Simulation summary

- Y2FePdC (P4/mmm, tetragonal): r²SCAN energy above the convex hull 40 meV per atom, energy of cohesion 5.44 eV/atom, density of states at the Fermi level 0.58 per eV per atom, bare electronic specific heat coefficient γ 6.85 mJ/(mol K²), mass per unit volume 6.44 g/cc
- Y2TiPt4Al3 (P-4m2, tetragonal): r²SCAN energy above the convex hull 40 meV per atom, energy of cohesion 5.79 eV/atom, density of states at the Fermi level 0.63 per eV per atom, bare electronic specific heat coefficient γ 15.0 mJ/(mol K²), mass per unit volume 9.76 g/cc, heat of formation with spin-orbit effects included -1.141 eV/atom
- BaMg9Al3 (C2/m, monoclinic): r²SCAN energy above the convex hull 15 meV per atom, energy of cohesion 2.25 eV/atom, density of states at the Fermi level 0.33 per eV per atom, bare electronic specific heat coefficient γ 10.1 mJ/(mol K²), mass per unit volume 2.42 g/cc
- Sr4Ag3Zn (Pmm2): r²SCAN energy above the convex hull 0.0 meV per atom, energy of cohesion 2.42 eV/atom, density of states at the Fermi level 0.57 per eV per atom, bare electronic specific heat coefficient γ 10.64 mJ/(mol K²), mass per unit volume 4.85 g/cc